First-principles data

- Pu5Ga3 in I4/mcm, #140: r2SCAN resistivity times mean free path along worst axis 40.8 ×10⁻¹⁶ Ω m², spin polarisation of current -65 %
- Y8NTe3S3 in R-3m, #166: r2SCAN+rVV10 resistivity times mean free path along worst axis 139 ×10⁻¹⁶ Ω m²
- Fe4Ir2GaSi in P-4m2, #115: r2SCAN resistivity times mean free path along worst axis 12.1 ×10⁻¹⁶ Ω m², spin polarisation of current 57 %
- VCrRhIr in Pmmm, #47: r2SCAN resistivity times mean free path along worst axis 13.0 ×10⁻¹⁶ Ω m²
- BaAuGe in P-6m2, #187: r2SCAN resistivity times mean free path along worst axis 51.0 ×10⁻¹⁶ Ω m²
- YIrIn4 in Pmma: r2SCAN resistivity times mean free path along worst axis 47.2 ×10⁻¹⁶ Ω m²
- SrMg4In8 in I4/mmm: r2SCAN resistivity times mean free path along worst axis 14.0 ×10⁻¹⁶ Ω m²
- Ni7IrZn4 in P-1: r2SCAN resistivity times mean free path along worst axis 17.1 ×10⁻¹⁶ Ω m²
- Zr2CuSi4 in Cmcm, #63: r2SCAN resistivity times mean free path along worst axis 51.7 ×10⁻¹⁶ Ω m²
- BaMg2ZnGa in I4mm, #107: r2SCAN resistivity times mean free path along worst axis 19.1 ×10⁻¹⁶ Ω m²
- CaAu3AlSn in C2/c: r2SCAN resistivity times mean free path along worst axis 34.9 ×10⁻¹⁶ Ω m²
- AgGa2Se4 in P-42m: r2SCAN+rVV10 resistivity times mean free path along worst axis 102 ×10⁻¹⁶ Ω m²